Calculated properties

| Compound | Space group | Functional | Remark | Result |
|---|---|---|---|---|
| Na$_2$BiNi$_2$V$_3$O$_{12}$ | #142 | r²SCAN+U | - | unit cell volume 1906 Å³; number of formula units Z 8 |
| RbY$_3$HfZrO$_9$ | #11 | PBEsol | - | unit cell volume 837.0 Å³; number of atoms in the cell 60; volume per atom 13.95 Å³ |
| Mn$_2$CoGe | #129 | r2SCAN | - | unit cell volume (Z = 2) 101.9 Å³; volume per atom 12.74 Å³ |
| CrGe$_3$ | #164 | r2SCAN | - | unit cell volume 659.2 Å³; number of atoms in the cell 32 |
| Fe14AlSi | Cmmm | PBEsol | - | unit cell volume 347.5 Å³; number of formula units Z 2 |
| LiBa$_2$NbO$_6$ | #225 | WC | - | unit cell volume 547.7 Å³; number of atoms in the cell 40 |
| LiInO2 | I41/amd | r2SCAN | - | unit cell volume 174.4 Å³; number of formula units Z 4 |
| Si$_4$C$_3$Ge | #8 | PET-OMAD-S (machine-learned potential) | - | unit cell volume (Z = 2) 201.0 Å³; volume per atom 12.56 Å³ |
| PdNi2Ga | P4/mmm | rMS-RPBEl | - | unit cell volume (4 atoms) 49.44 Å³ |
| ScMn$_2$Si$_2$ | #139 | HSE06 | doubtful | unit cell volume 166.6 Å³; number of atoms in the cell 10; volume per atom 16.66 Å³ |
| Sc$_5$Ru$_4$Pb | #166 | r2SCAN | - | unit cell volume (hexagonal axes, Z = 3) 528.0 Å³ |
| SrIn$_2$H$_2$ | #164 | r2SCAN | - | unit cell volume 98.72 Å³; number of atoms in the cell 5; volume per atom 19.74 Å³ |